Simulation summary

Bi2Sn3Te2S4 in R-3m by r²SCAN+rVV10 => volume 27.6 Å³ per atom
La4N2Te2S in C2/m by r²SCAN+rVV10 => rms displacement at 298 K (La, a) 0.086 Å, rms displacement at 298 K (La, b) 0.083 Å, rms displacement at 298 K (La, c) 0.087 Å, rms displacement at 298 K (N, a) 0.088 Å, rms displacement at 298 K (N, b) 0.091 Å, rms displacement at 298 K (N, c) 0.097 Å
Zr3NiSi3 in C2/m by r2SCAN meta-GGA => mean interband ε2 from 800 to 2500 nm 34
Pb2Zn5S5Te2 in R3m by r2SCAN meta-GGA => lowest optical phonon at the zone centre (negative if imaginary) -25.95 cm⁻¹
MgZn2In2O6 in R3m, biaxially strained by -2% in the (11-20) plane by r2SCAN meta-GGA => volume 12.5 Å³ per atom
AuAg2S2 in I4/mmm by vdW-DF => density of states within about 0.2 eV of the Fermi level 0.252 states/eV per atom
orthorhombic LiC(011)/cubic InAs(110) interface by r²SCAN+rVV10 => work of separation 0.38 J/m², shortest distance across 2.34 Å, interface dipole -1.44 eV
Ti2NbSn in Fm-3m by PET-OMat-S (machine-learned potential) (remark: without LO-TO splitting) => highest zone-center phonon 244 cm⁻¹
CaPdGa4 in Cmcm by r2SCAN meta-GGA => nearest neighbours (Pd–Ga) 2.47 Å, nearest neighbours (Ga–Ga) 2.66 Å, nearest neighbours (Ca–Ga) 2.91 Å
Zn2Mn3O8 in P63mc by r²SCAN+U => volume 10.2 Å³ per atom
Sr6CuSb2 in P-62m by r²SCAN+rVV10 (remark: metallic, and in good metals electrons carry most of the heat) => bulk over shear modulus 1.59, longitudinal sound speed 3.53 km/s, transverse sound speed 2.06 km/s, mean sound speed 2.29 km/s, Debye temperature 206 K, minimum lattice thermal conductivity 0.39 W/(m K)
CrPt2In in P4/mmm, biaxially strained by +1.2% in the (001) plane by SCAN => largest spin moment on one atom 3.729 μB
Zr5Fe4Cu in P4/mmm by r2SCAN meta-GGA => electrons per atom (filled shells, Zr 4d) 3.2, band centre from the Fermi level (filled shells, Zr 4d) -2.08 eV, electrons per atom (filled shells, Fe 3d) 6.9, band centre from the Fermi level (filled shells, Fe 3d) -1.80 eV, electrons per atom (filled shells, Cu 3d) 9.6, band centre from the Fermi level (filled shells, Cu 3d) -3.40 eV
Ag6Al in C2/m by DFT (PBEsol) => lowest optical phonon at the zone centre (negative if imaginary) 65.66 cm⁻¹
1T-TiS2 in P-3m1, +1.12% shear strain between [11-20] and [1-100] by vdW-DF-cx (remark: without LO-TO splitting) => highest zone-center phonon 375 cm⁻¹
GdFe4Al8 in I4/mmm by r2SCAN meta-GGA => formation energy -0.37 eV per atom
In5N3P2 in R3m by MACE-MPA-0 (machine-learned potential) => lowest optical phonon at the zone centre (negative if imaginary) 38.58 cm⁻¹
Cu2Al2Se3S in C2 by r2SCAN meta-GGA (remark: signs depend on the cell's orientation) => second-harmonic coefficient (d22) 3.83 pm/V
Ti2Ta3Al3 in Pmmm by r2SCAN meta-GGA (remark: metallic, and in good metals electrons carry most of the heat) => bulk over shear modulus 2.27, longitudinal sound speed 5.17 km/s, transverse sound speed 2.72 km/s, mean sound speed 3.04 km/s, Debye temperature 355 K, minimum lattice thermal conductivity 0.90 W/(m K)
LaNiAsO in P4/nmm by r2SCAN meta-GGA => field gradient Vzz (La) 6.43 ×10²¹ V/m², field gradient's asymmetry (La) 0.00, quadrupole coupling size (La) 32.0 MHz, highest NQR line (La) 6.86 MHz, field gradient Vzz (Ni) 1.18 ×10²¹ V/m², field gradient's asymmetry (Ni) 0.00
Zr2IrGe in P21/m by r2SCAN meta-GGA => absorption of a small sphere in water (400 to 700 nm) 14 μm²/μm³, absorption of a small sphere in water (700 to 1350 nm) 5.6 μm²/μm³
K3CmO3 in Imma by r2SCAN meta-GGA => net moment 0.00 μB per formula unit
KRhF6 in R-3, biaxially strained by -2% in the (10-10) plane by r2SCAN meta-GGA => volume 13.8 Å³ per atom
Cu3Au4Al in I4/mmm by r2SCAN meta-GGA => magnetic moment 0.00 μB per atom